Simulation summary

NiPt<sub>6</sub>Co<sub>2</sub> (space group Fmmm, orthorhombic)
functional: MACE-MPA-0 (machine-learned potential)
conventional cell volume (Z = 4): 514.3 Å³

SbPS (space group P4/nmm)
functional: SCAN+rVV10
cell volume: 119.2 Å³
number of formula units Z: 2
volume per atom: 19.86 Å³

L21 InTiAu<sub>2</sub>
functional: r2SCAN meta-GGA
unit cell volume (16 atoms): 289.3 Å³

half-Heusler TiPdSn (space group F-43m)
functional: DFT (PBEsol)
unit cell volume (12 atoms): 230.4 Å³
volume per atom: 19.20 Å³